Calculated properties

With r2SCAN, we obtain for Hf3GeO8 in No. 121 (remark: without LO-TO splitting) a highest zone-center phonon of 771 cm-1.